First-principles data

Formula & Symmetry & Theory & Interband ε2 at 0.5 eV & Interband ε2 at 0.75 eV & Interband ε2 at 1 eV & Interband ε2 at 1.25 eV & Interband ε2 at 1.5 eV & Interband ε2 at 2 eV \\
\hline
Hf3Mo2Zn & Cmmm & r2SCAN meta-GGA & 74 & 51 & 44 & 33 & 20 & 16 \\